Calculated properties

Compound; Space group; Theory; Volume of the conventional unit cell (16 atoms) [Å³]; Volume per atom [Å³]
AlN (aluminum nitride); Pmn2_1; r²SCAN; 169.3; 10.58